DFT results

r2SCAN+rVV10 run on CuGaSe2 (P-4m2) finished: unit cell volume (Z = 1) = 86.00 Å³, volume per atom = 21.50 Å³
SevenNet-0 (machine-learned potential) run on ZrZn₃ (Pm3̄m, No. 221) finished: unit cell volume = 67.35 Å³, number of atoms in the cell = 4
DFT-r2SCAN run on NaBeSb (P6̄m2, No. 187) finished: unit cell volume = 71.13 Å³, number of formula units Z = 1
DFT-r2SCAN run on SrGaTaO₅ (C2/c, No. 15) finished: unit cell volume (Z = 4) = 436.5 Å³
PET-OMat-S (machine-learned potential) run on Ba₂Ca₅ (C2/m, No. 12) finished: unit cell volume (14 atoms) = 668.4 Å³
MACE-MPA-0 (machine-learned potential) run on TiTa₃O₈ (P4/mmm, No. 123) finished: unit cell volume = 123.7 Å³, number of atoms in the cell = 12
MACE-MPA-0 (machine-learned potential) run on AgTlI₂ (P4/mmm, No. 123) finished: unit cell volume = 132.7 Å³, number of formula units Z = 1
DFT-r2SCAN run on IrCo₄Al₅ (Cmmm, No. 65) finished: unit cell volume = 235.4 Å³, number of atoms in the cell = 20
DFT-r2SCAN run on Li₂Ga₃SbO₈ (R3̄m, No. 166) finished: unit cell volume (hexagonal axes, 42 atoms) = 442.3 Å³, volume per atom = 10.53 Å³
PET-OMat-S (machine-learned potential) run on MnP-type palladium monogermanide (Pnma, No. 62) finished: unit cell volume = 133.0 Å³, number of formula units Z = 4, volume per atom = 16.63 Å³
AM05 run on rock salt zinc telluride finished: unit cell volume = 183.4 Å³, number of formula units Z = 4, volume per atom = 22.92 Å³
PET-OMat-S (machine-learned potential) run on Ni₃AuZn₂ (P4/mmm, No. 123) finished: unit cell volume = 76.63 Å³, number of atoms in the cell = 6
r2SCANh run on CaAg₂V₄O₁₂ (P4/nbm, No. 125) finished: unit cell volume (Z = 2) = 532.4 Å³, volume per atom = 14.01 Å³
PBE+D3(BJ) run on K₈SeO₃ (Pm3̄m, No. 221) finished: unit cell volume = 302.4 Å³, number of formula units Z = 1
DFT-PBEsol run on AgZn₂InO₄ (I4̄2m, No. 121) finished: unit cell volume (16 atoms) = 218.3 Å³
DFT-r2SCAN run on TiCo3B (P4/mbm) finished: unit cell volume (Z = 4) = 208.0 Å³
DFT (LDA) run on KGaS3 (Cmc21) finished: unit cell volume = 452.2 Å³, number of formula units Z = 4, volume per atom = 22.61 Å³
LAK run on SrSnSe₂ (Cm, No. 8) finished: unit cell volume (Z = 2) = 253.2 Å³
revPBE run on Ta3N5 (Cmcm) finished: unit cell volume = 420.2 Å³, number of atoms in the cell = 32, volume per atom = 13.13 Å³
DFT-r2SCAN run on LiCoSi₄ (I4/mcm, No. 140) finished: unit cell volume (24 atoms) = 302.4 Å³
CHGNet 0.3.0 (machine-learned potential) run on cubic gadolinium sesquioxide finished: unit cell volume (Z = 16) = 1284 Å³, volume per atom = 16.05 Å³
DFT-HSE06 run on Mg₃WN₄ (P2/c, No. 13) finished: unit cell volume (Z = 2) = 161.4 Å³
DFT-r2SCAN run on NaSrHfTaO₆ (Pc, No. 7) finished: unit cell volume = 256.2 Å³, number of formula units Z = 2
r2SCAN+rVV10 run on Ti₃GeO₈ (Immm, No. 71) finished: unit cell volume = 241.9 Å³, number of formula units Z = 2